Simulation summary

When intermetallic MgAu2Al2 (Pmmn) is calculated with r²SCAN, the λ at the reflectance dip is 420 nm and the R_min at the reflectivity dip is 54 %.

We ran PET-MAD-S 1.6 (machine-learned potential) on Cd3HgSTe3 (P3m1) (-1% [11-20] uniaxial strain) and found that its lowest q = 0 optical phonon frequency ν_opt (minus sign if imaginary) is 20.17 cm⁻¹.